Calculations on Ga2RbF7 (Cmmm) with SevenNet-l3i5 (machine-learned potential) yield a conventional cell volume (Z = 2) of 264.7 Å³.